{"compound": "CsAu3Se2", "space_group": "P-3m1", "method": "r2SCAN+rVV10", "exothermicity of the O2 uptake reaction [eV per molecule]": 3.10, "first-step gravimetric O2 capacity [%]": 2.7}
{"compound": "potassium disulfide", "space_group": "No. 189", "method": "r2SCAN+rVV10", "exothermicity of the O2 uptake reaction [eV per molecule]": 5.30, "first-step gravimetric O2 capacity [%]": 22.5}
{"compound": "InAgP2Se6", "space_group": "No. 163", "method": "r2SCAN+rVV10", "exothermicity of the O2 uptake reaction [eV per molecule]": 5.87, "first-step gravimetric O2 capacity [%]": 12.7}
{"compound": "Pb2P2Se6", "space_group": "P-31c", "method": "r2SCAN+rVV10", "remark": "the crystal is unstable", "exothermicity of the O2 uptake reaction [eV per molecule]": 5.94}
{"compound": "CaMgIn6", "space_group": "P4/mmm", "system": "species: O2", "method": "r2SCAN", "exothermicity of the O2 uptake reaction [eV per molecule]": 11.22, "first-step gravimetric O2 capacity [%]": 2.1}
{"compound": "lead cyanamide", "space_group": "No. 62", "method": "r2SCAN+rVV10", "remark": "the crystal is unstable", "exothermicity of the O2 uptake reaction [eV per molecule]": 5.28}
{"compound": "ZnSmCsTe3", "space_group": "No. 63", "method": "r2SCAN", "exothermicity of the O2 uptake reaction [eV per molecule]": 7.11, "first-step gravimetric O2 capacity [%]": 2.2}